Calculated properties

Pt4CeCa [F-43m, #216] by r2SCAN -> colour CIELAB (L*) 79, colour CIELAB (a*) 3
IrTe2S6 [C2/m, #12] by r2SCAN+rVV10 -> theoretical band gap 0.0 eV